Computed values

Formula & Symmetry & Method & Unit cell volume [Å³] & Number of atoms in the cell \\
\hline
D023 HfAl3 & I4/mmm & RPBE & 280.8 & 16 \\